Simulation summary

[r2SCAN+rVV10] Na3Mg2PCl4 (space group R-3m): total spin moment = 0.00 μB per formula unit
[DFT-LDA] VSnSe4 (space group P3m1) (remark: another spin order may be lower): net magnetic moment = 1.08 μB/formula unit
[DFT (PBEsol)] Cr2Ni3Zn (space group P4/mmm) (remark: doubtful): total magnetic moment per formula unit = 0.49 μB
[optB88-vdW] HfMn2Pt9 (space group P-3m1) (remark: another spin order may be lower): magnetic moment per formula unit = 8.52 μB
[r2SCAN+rVV10] Sc3TiMnP5 (space group P4/nmm): total spin moment = 0.00 μB/formula unit
[r2SCAN+U] Cr3O4 (space group Immm): total magnetic moment = 0.00 μB per formula unit
[OFR2] V6PtGe (space group Pm-3): total magnetic moment per formula unit = 0.00 μB
[r2SCAN meta-GGA] Ba3NpO6 (space group C2/m): magnetic moment = 0.00 μB/formula unit
[r2SCANh] Co3TiO8 (space group P21/c) (remark: the magnetic order is undecided): net magnetic moment = 3.0 μB per formula unit
[DFT-LDA] MnGeSSe (space group Pm) (remark: another spin order may be lower): net moment per formula unit = 4.71 μB
[r2SCAN meta-GGA] MnPt7 (space group R-3m): total magnetic moment = 0.00 μB/formula unit
[DFT-LDA] MnCu2In (space group Fm-3m): total magnetic moment = 3.58 μB/formula unit
[r2SCAN meta-GGA] Na3Li2Co3N3 (space group P-62m): net moment = 0.00 μB/formula unit
[r2SCANh] LiLuO2 (space group P3m1): total magnetization = 0.00 μB per formula unit
[BLYP] HfZrVO6 (space group P3m1) (remark: another spin order may be lower): net magnetic moment = 1.00 μB per formula unit
[GAM] NaNdSe2 (space group R-3m) (remark: other calculations of this phase find no net moment): magnetic moment = 3.0 μB per formula unit
[r2SCAN meta-GGA] Zr2SbP (space group P63/mmc): net magnetic moment = 0.00 μB/formula unit
[r2SCAN meta-GGA] NbCF (space group P4/mmm): magnetic moment = 0.00 μB/formula unit
[r2SCAN meta-GGA] Hf3Si2 (space group P4/mbm): magnetic moment per formula unit = 0.00 μB
[r2SCAN+rVV10] Sr4Ca2Se3Cl6 (space group C2/m): magnetic moment per formula unit = 0.00 μB
[r2SCAN+rVV10] WCo3CuAl3 (space group P4mm) (remark: another spin order may be lower): total magnetic moment = 4.50 μB per formula unit
[HSEsol] Ca2CuO3 (space group Immm) (remark: in its own antiferromagnetic order): magnetic moment per formula unit = 0.00 μB
[r2SCAN+rVV10] V4I3Br5 (space group Cm) (remark: not the ground state): total spin moment per formula unit = 12.0 μB
[PBEsol+SOC] USn (space group P4/mmm) (remark: another spin order may be lower): net magnetic moment = 1.80 μB per formula unit
[r2SCAN meta-GGA] BaNi2Ge2O8 (space group P-1) (remark: the magnetic order is undecided): total spin moment = 0.00 μB per formula unit
[r2SCAN meta-GGA] Fe4Pd3Pt2 (space group C2/m): net moment per formula unit = 14.44 μB
[HSE06 hybrid DFT] Pb2RuBiO6 (space group Fm-3m) (remark: another spin order may be lower): net magnetic moment = 3.0 μB/formula unit
[DFT (PBE)] Cr6Fe6C (space group Fd-3m) (remark: another spin order may be lower): total magnetic moment = 4.30 μB/formula unit
[r2SCAN+rVV10] Zr3TiAs4 (space group Pm-3m): net moment = 0.00 μB/formula unit
[HSE06+D3] LaHBr2 (space group P63/mmc): total magnetic moment = 0.00 μB/formula unit
[r2SCAN+rVV10] Li2MgCl4 (space group Imma): total magnetic moment per formula unit = 0.00 μB
[r2SCAN meta-GGA] Sr2SF2 (space group P-3m1): total magnetic moment per formula unit = 0.00 μB